Computed values

* Mo₂O₅ (I4̄, tetragonal), (110)-oriented surface: DFT (r2SCAN) work function 5.11 eV
* Mo₉Se₁₁ (P6₃/m, hexagonal), (101̄0)-oriented surface: DFT (r2SCAN) work function 5.45 eV
* TiRuGe (Ima2, orthorhombic), (011)-oriented surface, Ti termination above 2 Ti: DFT (r2SCAN) work function 3.71 eV
* NbNi (P4/mmm, tetragonal), (110)-oriented surface, 13.4 Å slab: hybrid DFT (HSE06) work function 4.03 eV
* Ti₈CN₇ (Fm3̄m, cubic), (311)-oriented surface, N (out of 4 N) termination above half a plane of Ti, CN₂ (out of CN₃) and 4 Ti: DFT (r2SCAN) work function 3.83 eV
* Pd₃Zn₅ (Cmmm, orthorhombic), (001)-oriented surface, Pd₂Zn₂ termination above PdZn₃: DFT (r2SCAN) work function 4.47 eV
* CaNi₂Si (P6₃/mmc, hexagonal), (0001)-oriented surface, Ca termination above Ni: DFT (r2SCAN) work function 3.33 eV
* Sc6As5Se (C2/m), (010) surface, 5.7 Å film: DFT (PBEsol) work function 4.06 eV
* LaNi2SnP, (100) film, about 11 Å thick (on the ordered crystal's own axes): DFT (PBEsol) work function 3.86 eV
* TiRuSi (Ima2, orthorhombic), (110)-oriented surface, Ti termination above Ru, Ti and RuSi: DFT (r2SCAN) work function 3.78 eV
* Ba₂RhNi₂ (R3̄m, rhombohedral), (112̄0)-oriented surface, 6.3 Å slab: DFT (PBEsol) work function 2.57 eV
* Y₂Co₃Si₅ (C2/c, monoclinic), (110)-oriented surface, Si termination above 2 Co: DFT (r2SCAN) work function 4.63 eV
* TbPd₂Cu₃ (P6/mmm, hexagonal), (112̄0)-oriented surface: DFT (r2SCAN) work function 4.08 eV
* A15 Mo₃Ga, (100)-oriented surface, half a plane of Mo termination above Mo₂Ga: DFT (r2SCAN) work function 4.33 eV
* ordered Hf₀.₅Zr₂.₅C₂ (C2/m, monoclinic), (100)-oriented surface, 13.9 Å slab: DFT (PBEsol) work function 3.25 eV
* Sc9Al3N2 (P-3m1), (10-10) surface, ending in half a plane of ScAl over 2 Sc: DFT (r2SCAN) work function 3.51 eV
* Pt₂AuAl (P4/mmm, tetragonal), (100)-oriented surface, half a plane of Pt termination above AuAl: DFT (r2SCAN) work function 4.77 eV
* ZrTaOs (P4/nmm, tetragonal), (001)-oriented surface: DFT (r2SCAN) work function 4.33 eV
* BaMg5Tl2 (Immm), (103) surface: DFT (r2SCAN) work function 3.64 eV
* Fe₂Pd₆Ag, (001) film, ~8 Å thick, indexed on the ordered crystal's axes, outermost Fe replaced by Ni: hybrid DFT (HSE06) work function 4.49 eV
* Co₅CuGa₄ (P4/mmm, tetragonal), (110)-oriented surface, 8.0 Å slab: hybrid DFT (HSE06) (remark: doubtful) work function 4.29 eV
* GdNiGe₃ (Cmmm, orthorhombic), (001)-oriented surface, GdGe termination above NiGe₂: DFT (r2SCAN) work function 3.64 eV
* Fe2P-type Ni₂P, (0001)-oriented surface, Ni₃P₂ termination above Ni₃P: DFT (r2SCAN) work function 5.22 eV
* HfCu₂In, (110) film, ~9 Å thick: DFT (r2SCAN) work function 4.60 eV